First-principles data

According to r2SCAN, Hf3S in Cmcm (remark: the crystal is unstable) has an exothermicity of the reaction with Mg(s) of 0.40 eV per Mg atom.

At the r2SCAN level, Y3Ni2IrAl3 in P-62m (remark: the crystal is unstable) shows an exothermicity of the reaction with Mg(s) of 0.95 eV per Mg atom.